compound & symmetry & method & result \\
\hline
tetragonal CuZr$_2$Sb$_3$ & P$\bar{4}$m2 & LAK & unit cell volume 138.9 Å³; number of formula units Z 1 \\
Sc3Al2 & P42/mnm & r²SCAN & conventional cell volume 424.0 Å³; number of atoms in the cell 20; volume per atom 21.20 Å³ \\